Calculated properties

Task: estimate the r2SCAN+rVV10 result for Cu5InSe4 (space group P1).
Answer: conventional cell volume (Z = 2) 393.4 Å³

Q: What does r2SCAN+U give for Cd2CoO4 (space group Fddd)?
A: The unit-cell volume is 747.0 Å³, the number of atoms in the cell is 56 and the volume per atom is 13.34 Å³.